Computed values

r²SCAN+U run on La4Co3RuO12 (P-1) finished: conduction-band effective mass at 4° to the b direction = 1.8 m0, electron mass 26° off the [101] direction = 9.8 m0, electron mass 7° off the [10−1] direction = 14 m0